| Formula | Symmetry | Case | Method | Remark | Result |
|---|---|---|---|---|---|
| ordered In0.25Ga0.75N | P3m1 | O_N, on the 1b lattice site, (x, y, z) = (1/3, 2/3, 0.92) | r²SCAN with HSE06 band edges | - | transition level above valence band (+1/0) 1.84 eV; transition level below conduction band (+1/0) 0.02 eV |
| SrPd4CuSn2 | R-3m | - | DFT (r2SCAN) | - | reflectance (450 nm) 44 %; reflectance (550 nm) 54 %; reflectance (633 nm) 60 %; reflectance (650 nm) 62 % |
| calcium copper gold oxide Ca2CuAuO4 | P4/mmm | - | MACE-MPA-0 (machine-learned potential) | without LO-TO splitting | highest zone-center phonon 742 cm-1 |
| ordered W0.5Mo0.5O2 | P-1 | (01-1) surface | DFT (r2SCAN) | - | surface energy 1.5 J/m2 |
| film of rhombohedral RbYS2(10-14) on rhombohedral BaTiO3(11-20) | - | - | r²SCAN+rVV10 with HSE06 band edges | - | valence offset (film less substrate) 2.23 eV; conduction offset (film less substrate) 1.79 eV |
| Ba-Co-Zn-Al compound BaCoZnAl | R3m | biaxial ε∥ = +3%, (11-20) plane | DFT (r2SCAN) | doubtful | energy relative to the unstrained cell 13.30 meV/atom |
| C15 NdMg2(110)/rhombohedral AlF3(11-20) interface | - | - | r²SCAN+rVV10 | this method failed a lab check: work of separation | work of separation 0.878 J/m² |
| potassium aluminum phosphide K3AlP2 | Ibam | biaxial ε∥ = +0.8%, (001) plane | DFT (PBEsol) | - | energy relative to the unstrained cell 0.518 meV/atom; mean in-plane stress, positive in tension 0.361 GPa |
| V-Ga compound V5Ga4 | P6_3/mcm | - | DFT (r2SCAN) | - | mean Bader basin volume (V) 11.9 Å³; mean Bader basin volume (Ga) 17.3 Å³ |
| Ag-In-Ga compound AgIn5Ga2 | Cmcm | - | DFT (r2SCAN) | - | states at the Fermi level 0.40 per eV per atom |
| β-strontium carbodiimide | R-3m | (10-10) surface, 4.6 Å slab | HISS | - | computed smallest direct gap 3.534 eV |
| lanthanum platinum gallium nitride LaPtGaN | P4/nmm | uniaxially strained by -1.2% along [100] | MN12-L | - | density of states within about 0.2 eV of the Fermi level 0.289 states/eV per atom |